Formula & Symmetry & Case & measured & Method & Remark & Formation energy from the elements [eV per atom] \\
\hline
InSnSiN$_{3}$ & Cc & - & - & r²SCAN+rVV10 & - & -0.4 \\
InTiWN$_{2}$ & Cmcm & nonmagnetic calculation & - & r²SCAN & - & -0.8 \\
C13H8N4O & P-1 & - & - & r²SCAN+rVV10 & - & 0.1 \\
tripotassium hexafluorogallate & Fm$\bar{3}$m & - & - & r²SCAN & - & -3.0 \\
Sr3CaS2O2 & P4/mmm & - & - & rSCAN & - & -2.5 \\
Sr$_{3}$CaPa$_{2}$P$_{6}$ & C2/m & - & - & r²SCAN+rVV10 & - & -1.5 \\
PdZn$_{2}$ & Fm$\bar{3}$m & - & - & r²SCAN+SOC & - & -0.2 \\
Hg$_{4}$ZnSe$_{5}$ & R$\bar{3}$m & - & - & SevenNet-l3i5 (machine-learned potential) & - & -0.1 \\
BaAg2HfSe3S & P1 & - & - & AM05 & doubtful: it includes the strain energy of another functional's geometry & -1.0 \\
Ni$_{8}$AgAu & P2/m & - & - & HSE06 & doubtful: it includes the strain energy of another functional's geometry & 0.0 \\
MnNiPtCu & F-43m & - & - & r²SCAN & - & -0.3 \\
C15 CaNi2 & Fd-3m & - & - & r²SCAN & - & -0.1 \\
Sc$_{7}$BiO$_{4}$S$_{8}$ & I4mm & - & - & SevenNet-l3i5 (machine-learned potential) & - & -2.1 \\
Ti3VS8 & Immm & - & - & PBEsol & - & -1.1 \\
CaRhAl & Pnma & - & - & r²SCAN & - & -0.7 \\
beta-Ga2O3 & C2/m & - & formation enthalpy = -1080 kJ/mol (298 K) & r²SCAN0 & - & -2.2 \\
TaFe$_{4}$Ni$_{15}$ & P4/mmm & - & - & r²SCAN & - & -0.2 \\
stage-1 rubidium graphite & - & - & formation enthalpy = -11.6 kcal/mol (298 K) & PBEsol & - & -0.1 \\
NaCl-type plutonium monoarsenide & - & - & - & r²SCAN+rVV10 & - & -1.4 \\
CsCl-type LaIn & - & - & - & PBEsol & - & -0.5 \\
molybdic oxide & Pbcm & - & MoO3 (Pnma): formation enthalpy = -181.5 kcal/mol, or -1.968 eV/atom & r²SCAN+U & - & -1.9 \\
Rh$_{2}$IrCu & P4/mmm & - & - & r²SCAN & - & 0.0 \\
TiMoSn4 & I4/mcm & - & - & r²SCAN & - & -0.1 \\
RbBa$_{2}$CeBr$_{8}$ & P2/m & - & - & r²SCAN+U & - & -2.3 \\
PdPt5P & P4/mmm & - & - & r²SCAN & - & -0.2 \\
silicon(IV) iodide & Pa$\bar{3}$ & - & formation enthalpy = -189.5 kJ/mol (298 K) & PBE+D3 & - & -0.3 \\
TiNbP$_{2}$ & P$\bar{3}$m1 & - & - & r²SCAN & - & -1.1 \\
CoCuAl & Imma & - & - & LDA & doubtful: it includes the strain energy of another functional's geometry & -0.1 \\
Sc$_{2}$FeGeSi & C2/m & - & - & r²SCAN & - & -0.7 \\
FeCo$_{2}$Ga$_{3}$ & P4/mmm & - & - & PBEsol & - & -0.3 \\
Mg$_{3}$Ni$_{2}$Sn & Fd$\bar{3}$m & - & - & r²SCAN & - & -0.2 \\
Sc$_{4}$Cu$_{2}$Ga$_{5}$ & P2/m & - & - & r²SCAN & - & -0.5 \\